| Formula | Space group | Theory | Result |
|---|---|---|---|
| rhombohedral Cs$_{2}$Tl$_{3}$Bi$_{3}$ | R3m | DFT-PBE | unit cell volume (hexagonal axes, 24 atoms) 1031 Å³ |
| rock-salt BaSe | Fm$\bar{3}$m | DFT-PBEsol | cell volume V (Z = 4) 284.7 Å³; volume per atom 35.59 Å³ |
| wolframite InNbO$_{4}$ | - | DFT-PBEsol | cell volume V (12 atoms) 143.7 Å³ |
| orthorhombic TaRuNiCu | Pmmm | DFT-PBEsol | conventional cell volume (4 atoms) 52.09 Å³; volume per atom 13.02 Å³ |